DFT results

Ge2ZrTiO6 in I4mm | WC | unit cell volume: 263.4 Å³ | number of atoms in the cell: 20
vanadium molybdenum boride (VMo2B4) in Immm | r2SCAN | volume of the unit cell (Z = 2): 129.4 Å³
Li2Ca2(CO3)3 in R3 | r2SCAN | volume of the conventional unit cell (hexagonal axes): 540.5 Å³ | number of atoms in the cell: 48 | volume per atom: 11.26 Å³
NiFeO(PO4) in Pnma | r2SCAN+U | unit cell volume (32 atoms): 346.2 Å³
B1 ScS | r2SCAN+rVV10 | cell volume: 140.0 Å³ | number of atoms in the cell: 8
silver phosphide (Ag4P3) in R32 | r2SCAN+rVV10 | unit-cell volume (hexagonal axes, Z = 3): 367.3 Å³ | volume per atom: 17.49 Å³
scandium manganese iron arsenide (Sc3Mn3Fe10As8) in P4mm | r2SCAN | unit-cell volume: 361.2 Å³ | number of atoms in the cell: 24 | volume per atom: 15.05 Å³
chromium sulfide (CrS) in Fm-3m | r2SCAN | unit-cell volume (Z = 4): 128.9 Å³ | volume per atom: 16.11 Å³
Nb5S2 in I4/mmm | PBEsol | unit cell volume: 231.6 Å³ | number of atoms in the cell: 14 | volume per atom: 16.55 Å³
TaW4Mo5 intermetallic in P4/mmm | BLYP | cell volume V (Z = 1): 167.3 Å³ | volume per atom: 16.73 Å³
K2Ag(CO3)2 in C2/m | r2SCAN | unit cell volume (22 atoms): 314.4 Å³
BeZn3S2Se2 in Amm2 | PET-OMat-S (machine-learned potential) | unit-cell volume (16 atoms): 324.8 Å³ | volume per atom: 20.30 Å³